Simulation summary

When ScTiRu2 (space group Fm-3m) is calculated with r²SCAN, harmonic, the ratio of upper to lower edge energy of the lowest-energy phonon gap with the r2SCAN meta-GGA (taken as 1 if gapless) is 1.03, the zero-point energy (r2SCAN) is 37.0 meV atom⁻¹ and the harmonic vibrational entropy at 298 K from r2SCAN is 113.2 J/(mol K). When L21 Pd2HfAl is calculated with r²SCAN, harmonic, the ratio of upper to lower edge energy of the lowest-energy phonon gap with the r2SCAN meta-GGA (taken as 1 if gapless) is 1.54, the zero-point energy (r2SCAN) is 24.9 meV atom⁻¹ and the harmonic vibrational entropy at 298 K from r2SCAN is 162.8 J/(mol K). When Ba1 Cd1 (space group Pm-3m) is calculated with r²SCAN, harmonic, the ratio of upper to lower edge energy of the lowest-energy phonon gap with the r2SCAN meta-GGA (taken as 1 if gapless) is 1, the zero-point energy (r2SCAN) is 11.3 meV atom⁻¹ and the harmonic vibrational entropy at 298 K from r2SCAN is 114.2 J/(mol K). When Ba3 Ge2 Si2 Te1 (space group I-42m) is calculated with r²SCAN+rVV10, harmonic, the ratio of upper to lower edge energy of the lowest-energy phonon gap with the r2SCAN meta-GGA (taken as 1 if gapless) is 1.05, the zero-point energy (r2SCAN) is 24.8 meV atom⁻¹ and the harmonic vibrational entropy at 298 K from r2SCAN is 345.6 J/(mol K). We ran r²SCAN, harmonic on Bi2 Sn1 Zn1 (space group I-42d) and found that its ratio of upper to lower edge energy of the lowest-energy phonon gap with the r2SCAN meta-GGA (taken as 1 if gapless) is 1.32, its zero-point energy (r2SCAN) is 19.0 meV atom⁻¹ and its harmonic vibrational entropy at 298 K from r2SCAN is 190.8 J/(mol K). When O7 Ru1 Y3 (space group C222_1) is calculated with harmonic phonons (r²SCAN, with PBEsol+U's Born charges), the ratio of upper to lower edge energy of the lowest-energy phonon gap with the r2SCAN meta-GGA (taken as 1 if gapless) is 1, the zero-point energy (r2SCAN) is 62.9 meV atom⁻¹, the harmonic vibrational entropy at 298 K from r2SCAN is 220 J/(mol K) and the CV(298 K) from r2SCAN harmonic phonons is 216 J/(mol K). We ran r²SCAN+rVV10, harmonic on PdAs2Te2 (space group R-3m) and found that its ratio of upper to lower edge energy of the lowest-energy phonon gap with the r2SCAN meta-GGA (taken as 1 if gapless) is 1, its zero-point energy (r2SCAN) is 23.5 meV atom⁻¹ and its harmonic vibrational entropy at 298 K from r2SCAN is 200.5 J/(mol K). We ran r²SCAN, harmonic on Ca1 Ni2 O4 (space group Pnma) and found that its ratio of upper to lower edge energy of the lowest-energy phonon gap with the r2SCAN meta-GGA (taken as 1 if gapless) is 1, its zero-point energy (r2SCAN) is 63.2 meV atom⁻¹, its harmonic vibrational entropy at 298 K from r2SCAN is 125.3 J/(mol K) and its r2SCAN harmonic volumetric specific heat at 298 K is 3.37 MJ/(m³·K). When Co5 Pt1 (space group Cmmm) is calculated with r²SCAN, harmonic, the ratio of upper to lower edge energy of the lowest-energy phonon gap with the r2SCAN meta-GGA (taken as 1 if gapless) is 1, the zero-point energy (r2SCAN) is 34.4 meV atom⁻¹ and the harmonic vibrational entropy at 298 K from r2SCAN is 179.4 J/(mol K). When beryllium molybdate (BeMoO4) (space group P-1) is calculated with r²SCAN+rVV10, harmonic, the ratio of upper to lower edge energy of the lowest-energy phonon gap with the r2SCAN meta-GGA (taken as 1 if gapless) is 1.2, the zero-point energy (r2SCAN) is 88.7 meV atom⁻¹ and the harmonic vibrational entropy at 298 K from r2SCAN is 94.8 J/(mol K). We ran r²SCAN, harmonic on tetragonal pentamolybdenum trisilicide (Mo5Si3) and found that its ratio of upper to lower edge energy of the lowest-energy phonon gap with the r2SCAN meta-GGA (taken as 1 if gapless) is 1, its zero-point energy (r2SCAN) is 45.7 meV atom⁻¹ and its harmonic vibrational entropy at 298 K from r2SCAN is 196.8 J/(mol K). As measured, it has a standard entropy of 207.9 J/(mol K) (tetragonal, 298 K). We ran r²SCAN, harmonic on Nb8 O14 Sr1 (space group Pbam) and found that its ratio of upper to lower edge energy of the lowest-energy phonon gap with the r2SCAN meta-GGA (taken as 1 if gapless) is 1.03, its zero-point energy (r2SCAN) is 65.0 meV atom⁻¹ and its harmonic vibrational entropy at 298 K from r2SCAN is 430 J/(mol K). We ran r²SCAN, harmonic on Bi1 Co16 Ge8 Ti7 (space group Fm-3m) and found that its ratio of upper to lower edge energy of the lowest-energy phonon gap with the r2SCAN meta-GGA (taken as 1 if gapless) is 1.04, its zero-point energy (r2SCAN) is 37.1 meV atom⁻¹ and its harmonic vibrational entropy at 298 K from r2SCAN is 906 J/(mol K). When Bi2 Cs4 Sn1 Te2 Zn1 (space group Pccm) is calculated with r²SCAN, harmonic, the ratio of upper to lower edge energy of the lowest-energy phonon gap with the r2SCAN meta-GGA (taken as 1 if gapless) is 1.12, the zero-point energy (r2SCAN) is 13.3 meV atom⁻¹ and the harmonic vibrational entropy at 298 K from r2SCAN is 560 J/(mol K). We ran r²SCAN+rVV10, harmonic on Ba1 S3 Sn1 (space group Pnma) and found that its ratio of upper to lower edge energy of the lowest-energy phonon gap with the r2SCAN meta-GGA (taken as 1 if gapless) is 1.11, its zero-point energy (r2SCAN) is 33.4 meV atom⁻¹ and its harmonic vibrational entropy at 298 K from r2SCAN is 164.5 J/(mol K). We ran r²SCAN, harmonic on L12 CoNi3 and found that its ratio of upper to lower edge energy of the lowest-energy phonon gap with the r2SCAN meta-GGA (taken as 1 if gapless) is 1, its zero-point energy (r2SCAN) is 38.0 meV atom⁻¹ and its harmonic vibrational entropy at 298 K from r2SCAN is 109.2 J/(mol K). When Nb3Ge2 (space group P4/mbm) is calculated with r²SCAN, harmonic, the ratio of upper to lower edge energy of the lowest-energy phonon gap with the r2SCAN meta-GGA (taken as 1 if gapless) is 1, the zero-point energy (r2SCAN) is 34.6 meV atom⁻¹ and the harmonic vibrational entropy at 298 K from r2SCAN is 151.5 J/(mol K). We ran r²SCAN, harmonic on Sb4 Zr5 (space group P6_3/mcm) and found that its ratio of upper to lower edge energy of the lowest-energy phonon gap with the r2SCAN meta-GGA (taken as 1 if gapless) is 1, its zero-point energy (r2SCAN) is 25.9 meV atom⁻¹ and its harmonic vibrational entropy at 298 K from r2SCAN is 333.9 J/(mol K). When O4 Ti3 (space group I4/mmm) is calculated with r²SCAN, harmonic, the ratio of upper to lower edge energy of the lowest-energy phonon gap with the r2SCAN meta-GGA (taken as 1 if gapless) is 1.15, the zero-point energy (r2SCAN) is 68.9 meV atom⁻¹ and the harmonic vibrational entropy at 298 K from r2SCAN is 114.8 J/(mol K). We ran r²SCAN+rVV10, harmonic on Cu2HgSnTe4 (space group I-42m) and found that its ratio of upper to lower edge energy of the lowest-energy phonon gap with the r2SCAN meta-GGA (taken as 1 if gapless) is 1, its zero-point energy (r2SCAN) is 20.7 meV atom⁻¹ and its harmonic vibrational entropy at 298 K from r2SCAN is 360.0 J/(mol K). We ran r²SCAN+rVV10, harmonic on H1 P2 (space group C2/m) and found that its ratio of upper to lower edge energy of the lowest-energy phonon gap with the r2SCAN meta-GGA (taken as 1 if gapless) is 1.49, its zero-point energy (r2SCAN) is 110.1 meV atom⁻¹ and its harmonic vibrational entropy at 298 K from r2SCAN is 55.8 J/(mol K). We ran r²SCAN, harmonic on Ga1 Ge2 Sb1 (space group R3m) and found that its ratio of upper to lower edge energy of the lowest-energy phonon gap with the r2SCAN meta-GGA (taken as 1 if gapless) is 1, its zero-point energy (r2SCAN) is 30.5 meV atom⁻¹, its harmonic vibrational entropy at 298 K from r2SCAN is 140.0 J/(mol K) and its r2SCAN harmonic volumetric specific heat at 298 K is 1.504 MJ/(m³·K). We ran r²SCAN, harmonic on MgCo3B2 (space group P6/mmm) and found that its ratio of upper to lower edge energy of the lowest-energy phonon gap with the r2SCAN meta-GGA (taken as 1 if gapless) is 1.19, its zero-point energy (r2SCAN) is 63.9 meV atom⁻¹ and its harmonic vibrational entropy at 298 K from r2SCAN is 116.4 J/(mol K). When Bi1 Pa2 S6 (space group P-3) is calculated with r²SCAN+rVV10, harmonic, the ratio of upper to lower edge energy of the lowest-energy phonon gap with the r2SCAN meta-GGA (taken as 1 if gapless) is 1.09, the zero-point energy (r2SCAN) is 33.4 meV atom⁻¹ and the harmonic vibrational entropy at 298 K from r2SCAN is 299.7 J/(mol K). When SrCu2O3 (space group Cmmm) is calculated with harmonic phonons (r²SCAN, with PBEsol+U's Born charges), the ratio of upper to lower edge energy of the lowest-energy phonon gap with the r2SCAN meta-GGA (taken as 1 if gapless) is 1.06, the zero-point energy (r2SCAN) is 53.4 meV atom⁻¹, the harmonic vibrational entropy at 298 K from r2SCAN is 141.6 J/(mol K), the CV(298 K) from r2SCAN harmonic phonons is 124.2 J/(mol K) and the r2SCAN harmonic volumetric specific heat at 298 K is 2.611 MJ/(m³·K). When Ni1 Sn1 Th1 (space group F-43m) (element: Ni) is calculated with r²SCAN, harmonic, the ratio of upper to lower edge energy of the lowest-energy phonon gap with the r2SCAN meta-GGA (taken as 1 if gapless) is 1, the zero-point energy (r2SCAN) is 22.6 meV atom⁻¹, the harmonic vibrational entropy at 298 K from r2SCAN is 119.7 J/(mol K), the r2SCAN Ni-projected mean phonon frequency ⟨ω⟩ is 133 cm^-1, the Ni-sublattice mean force constant at the r2SCAN level is 63 N/m and the RMS displacement of Ni along one axis at 0 K (r2SCAN) is 0.0478 Å. We ran r²SCAN, harmonic on Ni4 Sc1 Zn8 (space group I4/mmm) (element: Sc) and found that its ratio of upper to lower edge energy of the lowest-energy phonon gap with the r2SCAN meta-GGA (taken as 1 if gapless) is 1, its zero-point energy (r2SCAN) is 30.6 meV atom⁻¹, its harmonic vibrational entropy at 298 K from r2SCAN is 434 J/(mol K), its r2SCAN Sc-projected mean phonon frequency ⟨ω⟩ is 158 cm^-1, its Sc-sublattice mean force constant at the r2SCAN level is 74 N/m and its RMS displacement of Sc along one axis at 0 K (r2SCAN) is 0.0532 Å. We ran r²SCAN, harmonic on Au1 Pd2 Ra2 (space group Cmmm) and found that its ratio of upper to lower edge energy of the lowest-energy phonon gap with the r2SCAN meta-GGA (taken as 1 if gapless) is 1, its zero-point energy (r2SCAN) is 12.5 meV atom⁻¹ and its harmonic vibrational entropy at 298 K from r2SCAN is 275.0 J/(mol K). We ran r²SCAN, harmonic on zinc cyanamide (ZnCN2) (space group I-42d) and found that its ratio of upper to lower edge energy of the lowest-energy phonon gap with the r2SCAN meta-GGA (taken as 1 if gapless) is 1.21, its zero-point energy (r2SCAN) is 105.2 meV atom⁻¹ and its harmonic vibrational entropy at 298 K from r2SCAN is 74.0 J/(mol K). We ran r²SCAN, harmonic on Ni5 Zr1 (space group P6/mmm) and found that its ratio of upper to lower edge energy of the lowest-energy phonon gap with the r2SCAN meta-GGA (taken as 1 if gapless) is 1, its zero-point energy (r2SCAN) is 36.7 meV atom⁻¹ and its harmonic vibrational entropy at 298 K from r2SCAN is 179.4 J/(mol K). We ran r²SCAN, harmonic on silver (Ag) (space group Cmcm) and found that its ratio of upper to lower edge energy of the lowest-energy phonon gap with the r2SCAN meta-GGA (taken as 1 if gapless) is 1, its zero-point energy (r2SCAN) is 19.4 meV atom⁻¹ and its harmonic vibrational entropy at 298 K from r2SCAN is 44.2 J/(mol K). In the lab, Ag (Fm-3m) shows a standard entropy of 10.2 cal/(mol K) (298 K, heat capacity integration). We ran r²SCAN, harmonic on Fe3 In1 Rh4 (space group Im-3m) and found that its ratio of upper to lower edge energy of the lowest-energy phonon gap with the r2SCAN meta-GGA (taken as 1 if gapless) is 1, its zero-point energy (r2SCAN) is 31.8 meV atom⁻¹ and its harmonic vibrational entropy at 298 K from r2SCAN is 256.8 J/(mol K).